First-principles data

PBEsol gives Ca3PbSn2Te6 [C2/m, No. 12] a unit cell volume (Z = 2) of 760.5 Å³.